Computed values

rhombohedral Sn4Ti6Gd in R-3m, (01-12) slab, Sn termination above 2 Ti by r²SCAN → mean in-plane tensile surface stress 1.2 N/m
orthorhombic ZnBa2Sb2 in Ibam by r2SCAN+rVV10 → average Bader charge of Ba 1.30 e, average Bader charge of Zn 0.17 e, average Bader charge of Sb -1.39 e
ScRh2CuB in P4/mmm by r²SCAN → ΔEf -0.60 eV atom⁻¹
LaVMnP2 in I-4m2 by PBEsol → mean atomic volume 16.7 A^3/atom
hexagonal Ba5O13P3 in P63/m by r²SCAN → bulk modulus 69 GPa
Ba3Pu2MoO9 in Pc by r2SCAN+U → ΔE_hull 26 meV atom⁻¹, density 7.96 g cm⁻³
orthorhombic Cr2Cu2O7 in Fdd2 by HSE06 → computed direct band gap 2.20 eV
Sr2HfZn in Pmma by r²SCAN → magnetic moment 0.00 μ_B/atom
Ca2LaMg in I4/mmm by r²SCAN → elastic tensor component C11 47.8 GPa, elastic tensor component C12 7.3 GPa, elastic tensor component C13 18.9 GPa, elastic tensor component C33 31.0 GPa, elastic tensor component C44 23.7 GPa, elastic tensor component C66 14.2 GPa
monoclinic WRb2O4 in C2/m by r²SCAN → mean force-constant self-term for Rb 38 N/m, mean force-constant self-term for W 1076 N/m, mean force-constant self-term for O 259 N/m
Ba2TmReO6 in Fm-3m by r²SCAN (remark: 4f levels left out) → computed E_CBM − E_VBM in the gapped spin channel 3.07 eV
2H-WSe2 in P63/mmc by vdW-DF2 → computed direct band gap 1.22 eV; vs lab value: smallest direct gap = 1.78 eV (2H, single crystal, 117 K, A exciton series limit, n = 2 to 5, thickness above 200 nm, exciton absorption series)
monoclinic La6Ge2Te3Se in C2/m, (11-2) slab, La6Ge2Te3Se termination above La6Ge2Te3Se by r2SCAN+rVV10 → mean in-plane tensile surface stress 0.8 N/m
Ca3Ru4Ge4 in I-43m by r²SCAN → ΔEf -0.56 eV atom⁻¹
monoclinic CaGeSe2 in Pm by r2SCAN and r2SCAN+rVV10 (remark: signs depend on the cell's orientation) → electronic EO coefficient r62^el -15.0 pm/V, electronic EO coefficient r33^el 7.08 pm/V, electronic EO coefficient r11^el -4.19 pm/V, electronic EO coefficient r21^el -11.7 pm/V, electronic EO coefficient r31^el 0.14 pm/V, electronic EO coefficient r13^el -0.28 pm/V
monoclinic IrFeV4Ta2 in Pm by r²SCAN → d_min(Ir–first shell) 2.681 Å, maximum first-shell bond length around iridium 2.779 Å
orthorhombic Zn2PdTi2 in Cmmm by r²SCAN → mean atomic volume 15.2 A^3/atom
Bi2O2Te in I4/mmm, +0.8% biaxial strain in the (001) plane by r²SCAN → total energy per atom referenced to zero strain 1.440 meV atom⁻¹, average in-plane stress (tensile positive) 1.403 GPa
beta-ThCl4 by r2SCAN+rVV10 shifted to the HSE06 gap → energy at which direct absorption first reaches 1 per micrometre 5.53 eV, computed absorption onset relative to the band gap 0.21 eV, energy at which direct absorption first reaches 10 per micrometre 5.78 eV, absorption coefficient at 589 nm from direct transitions 0.00 per μm, ideal solar cell efficiency η (thickness L = 0.5 μm, direct absorption) 0.0 %
monoclinic RuCuSrO5 in C2/c by HSE06 → computed band gap 1.83 eV
tetragonal Sr2BaF6 in I4/mmm, at 300 K by r²SCAN → lattice component of thermal conductivity (κl) 5.6 W/(m·K), lattice thermal conductivity without isotope scattering 5.6 W/(m·K), κ_lat (grain size 100 nm) 3.8 W/(m·K), lattice thermal diffusivity 2.6 mm²/s, constant-volume volumetric heat capacity ρc_v 2.19 MJ/(m³ K), heat-capacity-weighted relative anharmonic linewidth (% of phonon frequency) 2.7
orthorhombic TiHfGe4 in Amm2 by r²SCAN → CIE L* 79, redness (a*) 2, b* (CIELAB color) 0.00, C* 2
triclinic C9H9N3O2 in P-1 by r2SCAN+rVV10 shifted to the HSE06 gap → long-wavelength refractive index 1.93, high-frequency dielectric constant 3.73, 589 nm refractive index 2.12, static electronic birefringence 0.693, Δn at 589 nm 1.001, energy at which direct absorption first reaches 1 per micrometre 2.35 eV
monoclinic Co3P4O14 in P21/c by r2SCAN+U → magnetic moment 0.00 μ_B/atom